* copper indium diselenide (space group Pna2₁): r2SCAN+rVV10 net magnetic moment 0.00 μB/formula unit
* AlYF₆ (space group Fm3̄m): PBE net moment per formula unit 0.00 μB
* PtHfLi₂Sb₂ (space group P4̄m2): r2SCAN+rVV10 magnetic moment 0.00 μB per formula unit
* Fe₈Si (space group I4/mmm): r2SCAN total spin moment 20.64 μB per formula unit
* YFe7Al5 (space group Imm2): PBE total spin moment 12.45 μB/formula unit
* Ru₃MnGe₄ (space group R3): BEEF-vdW (remark: another spin order may be lower) net magnetic moment 2.75 μB/formula unit
* SnTaZr₂ScC₃ (space group P6₃mc): r2SCAN net magnetisation per formula unit 0.00 μ_B
* CuGd₃O₆ (space group Cmc2₁): r2SCAN magnetic moment 19.0 μB per formula unit
* MnSrSi (space group P4/nmm): r2SCAN (remark: other calculations of this phase find no net moment) total magnetic moment 2.45 μB per formula unit
* IrNiRa₂O₆ (space group Fm3̄m): r2SCAN total magnetic moment per formula unit 0.00 μB
* Al₃SrGe₂ (space group P2/m): r2SCAN magnetic moment 0.00 μB/formula unit
* W₂VNaO₈ (space group P2): r2SCAN total magnetic moment 0.00 μB per formula unit
* MoCoCu2 (space group Amm2): PBE magnetic moment 0.45 μB per formula unit
* Cu₂SrKTe₄ (space group I4mm): r2SCAN+rVV10 total magnetic moment 0.00 μB per formula unit
* ZrPuN₂Te (space group P2₁/m): r2SCAN total spin moment 4.0 μB per formula unit
* Ga2SnO4 (space group Ama2): r2SCAN total magnetic moment per formula unit 0.00 μB